First-principles data

DFT (r2SCAN) run on orthorhombic Mo3Ta [#71] finished: theoretical band-gap energy (incl. SOC) = 0.00 eV
DFT (r2SCAN) run on hexagonal In6Pt5Y7Ge3 [#174] finished: theoretical band-gap energy (incl. SOC) = 0.00 eV
hybrid DFT (HSE06) run on tetragonal Nb2Ta2SrO6 [#123] finished: theoretical band-gap energy (incl. SOC) = 0.00 eV
r2SCANh run on monoclinic W12RuMg11O48 [#3] finished: theoretical band-gap energy (incl. SOC) = 1.76 eV
DFT (r2SCAN) run on rhombohedral PtIr2Rh [#160] finished: theoretical band-gap energy (incl. SOC) = 0.00 eV
DFT (r2SCAN) run on monoclinic Mo6WNb2 [#12] finished: theoretical band-gap energy (incl. SOC) = 0.00 eV
r2SCAN+rVV10 run on orthorhombic YbSmSe3 [#63] (remark: 4f levels left out) finished: theoretical band-gap energy (incl. SOC) = 0.00 eV
DFT (r2SCAN) run on hexagonal Sn2Ni3Ba [#194] finished: theoretical band-gap energy (incl. SOC) = 0.00 eV
hybrid DFT (HSE06) run on orthorhombic Sn2InMgSe5 [#36] finished: theoretical band-gap energy (incl. SOC) = 0.00 eV
hybrid DFT (HSE06) run on GaSbAs (62.2% As) [#216], substitutionally disordered alloy finished: theoretical band-gap energy (incl. SOC) = 0.81 eV, theoretical band gap bowing parameter = 1.16 eV
hybrid DFT (HSE06) run on rhombohedral AgSb2TeS3 [#166] finished: theoretical band-gap energy (incl. SOC) = 0.00 eV
HSEsol run on monoclinic Al5Cd6Cu6GeS18 [#6] finished: theoretical band-gap energy (incl. SOC) = 0.71 eV, ρ = 4.19 g/cc, energy relative to competing phases = 51 meV/atom
r2SCAN+rVV10 run on La4SbS3 [Pmmm] finished: theoretical band-gap energy (incl. SOC) = 0.00 eV
hybrid DFT (HSE06) run on InScN (63.3% In) [#186], substitutionally disordered alloy finished: theoretical band-gap energy (incl. SOC) = 2.18 eV
hybrid DFT (HSE06) run on trigonal Cu2YKSb2 [#164] finished: theoretical band-gap energy (incl. SOC) = 0.00 eV
hybrid DFT (HSE06) run on monoclinic Nb3Mg5La7BaO24 [#8] finished: theoretical band-gap energy (incl. SOC) = 4.50 eV
hybrid DFT (HSE06) run on PdPtAgSb [F-43m] finished: theoretical band-gap energy (incl. SOC) = 0.00 eV
r2SCAN+rVV10 run on tetragonal AgSrSb2 [#129] finished: theoretical band-gap energy (incl. SOC) = 0.00 eV
DFT (r2SCAN) run on rhombohedral CdHg4MgLi2 [#166] finished: theoretical band-gap energy (incl. SOC) = 0.00 eV
r2SCAN+rVV10 run on orthorhombic SnAuBa2Se5 [#36] finished: theoretical band-gap energy (incl. SOC) = 0.00 eV
hybrid DFT (HSE06) run on cubic AuTlFr2Cl6 [#225] finished: theoretical band-gap energy (incl. SOC) = 0.00 eV
hybrid DFT (HSE06) run on monoclinic Pd4Ba3Sb4 [#12] finished: theoretical band-gap energy (incl. SOC) = 0.00 eV
DFT (r2SCAN) run on tetragonal Mo4Ta3Hf [#123] finished: theoretical band-gap energy (incl. SOC) = 0.00 eV
DFT (r2SCAN) run on monoclinic Pd8TiSb2 [#12] finished: theoretical band-gap energy (incl. SOC) = 0.00 eV